Simulation summary

According to r²SCAN, CuHg2InSe4 in Pmn21 has a magnetic moment per formula unit of 0.00 μB.
At the r2SCAN+SOC level, LaTi2InC in P4/mmm (remark: another spin order may be lower) shows a magnetic moment per formula unit of 1.72 μB.